First-principles data

Task: estimate the PBEsol result for PtWGe in P4/nmm (remark: doubtful).
Answer: free-carrier plasma energy in the c direction 2.487 eV